| crystal | space group | functional | remark | result |
|---|---|---|---|---|
| ZrNbNi<sub>12</sub>Sb<sub>2</sub> | I4/mmm | GGA-PBEsol | - | volume of the conventional unit cell (Z = 2) 395.6 Å³ |
| LiCu15Ga16Te16S16 | P1 | r2SCANh | - | volume of the conventional unit cell 1451 Å³; number of atoms in the cell 64 |
| Sc3GaO | Pmmm | GGA-PBEsol | - | volume of the conventional unit cell (Z = 1) 81.73 Å³ |
| wurtzite InAs | P63mc | HSE06 | - | volume of the conventional unit cell (Z = 2) 113.7 Å³ |
| cubic antiperovskite trisodium oxybromide | - | r2SCAN+rVV10 | - | volume of the conventional unit cell 91.80 Å³; number of formula units Z 1 |
| In<sub>4</sub>GaAl<sub>3</sub>Sb<sub>8</sub> | I-4m2 | GGA-PBEsol | - | volume of the conventional unit cell 1013 Å³; number of atoms in the cell 32; volume per atom 31.67 Å³ |
| CaPdCl<sub>6</sub> | R-3 | GGA-PBE | - | volume of the conventional unit cell (hexagonal axes) 609.2 Å³; number of atoms in the cell 24 |
| MnFeNi<sub>2</sub>Sb<sub>2</sub> | P-4m2 | r2SCAN+rVV10 | - | volume of the conventional unit cell 100.4 Å³; number of atoms in the cell 6 |
| bismuth trioxide | Pm | r²SCAN | - | volume of the conventional unit cell 86.90 Å³; number of formula units Z 1 |
| L12 LuAl<sub>3</sub> | - | GGA-PBEsol | - | volume of the conventional unit cell 72.23 Å³; number of formula units Z 1 |
| Ag2CuSn | Pmn21 | SevenNet-0 (machine-learned potential) | - | volume of the conventional unit cell (8 atoms) 142.2 Å³ |
| PbSn | I-4m2 | GGA-PBE | - | volume of the conventional unit cell (Z = 2) 123.7 Å³ |
| MgCd<sub>2</sub>HgTe<sub>4</sub> | I-42m | LDA | - | volume of the conventional unit cell 525.1 Å³; number of formula units Z 2 |
| CsAgCdO<sub>2</sub> | C2/m | MACE-MPA-0 (machine-learned potential) | - | volume of the conventional unit cell 459.1 Å³; number of atoms in the cell 20 |
| Nb2VMoCr8 | P-4m2 | PET-OMat-S (machine-learned potential) | - | volume of the conventional unit cell 161.0 Å³; number of formula units Z 1 |
| Sc<sub>5</sub>MgCu<sub>4</sub> | P4/mmm | r²SCAN | - | volume of the conventional unit cell (10 atoms) 183.0 Å³ |
| Na<sub>3</sub>Sc<sub>2</sub>(PO<sub>4</sub>)<sub>3</sub> | Cc | HSE06 | - | volume of the conventional unit cell (Z = 4) 1021 Å³ |
| h-lutetium manganite | P6<sub>3</sub>cm | optB86b-vdW | - | volume of the conventional unit cell (Z = 6) 356.1 Å³ |
| Ti<sub>2</sub>Pt<sub>2</sub>InSb | I-42d | HSE06 | - | volume of the conventional unit cell 469.1 Å³; number of atoms in the cell 24 |
| KAlHf<sub>2</sub>O<sub>6</sub> | P4/mmm | GGA-PBE | - | volume of the conventional unit cell (Z = 1) 134.8 Å³ |
| rock-salt silver monofluoride | Fm-3m | PBE+D3 | - | volume of the conventional unit cell 126.1 Å³; number of atoms in the cell 8 |
| YbPtInGa | Pnma | r²SCAN | - | volume of the conventional unit cell 329.3 Å³; number of formula units Z 4; volume per atom 20.58 Å³ |
| InSn<sub>2</sub> | P2<sub>1</sub> | GGA-PBE | - | volume of the conventional unit cell (Z = 4) 339.6 Å³ |
| Sr3CoN3 | P63/m | GGA-PBEsol | - | volume of the conventional unit cell 252.8 Å³; number of atoms in the cell 14 |
| SrCuCo2F8 | Cmmm | r²SCAN | - | volume of the conventional unit cell (24 atoms) 321.0 Å³ |
| CaGa2SiN4 | I-42m | r²SCAN | - | volume of the conventional unit cell 187.5 Å³; number of formula units Z 2 |
| EuF3 | Pnma | GGA-PBE | - | volume of the conventional unit cell (16 atoms) 211.5 Å³ |
| Ca3Zn11 | Immm | SevenNet-0 (machine-learned potential) | - | volume of the conventional unit cell (Z = 2) 530.4 Å³ |
| CaYTe<sub>2</sub> | P4/nmm | r2SCAN+rVV10 | - | volume of the conventional unit cell 483.0 Å³; number of atoms in the cell 16; volume per atom 30.19 Å³ |
| Li<sub>2</sub>NaAuO | P4/mmm | HSE06 | - | volume of the conventional unit cell (Z = 1) 73.63 Å³; volume per atom 14.73 Å³ |
| BaCaHgAs<sub>2</sub> | Cmc2<sub>1</sub> | r²SCAN | - | volume of the conventional unit cell 568.4 Å³; number of formula units Z 4; volume per atom 28.42 Å³ |
| HfFePb<sub>2</sub>O<sub>6</sub> | Fm-3m | GGA-PBEsol | doubtful | volume of the conventional unit cell (Z = 4) 483.8 Å³; volume per atom 12.10 Å³ |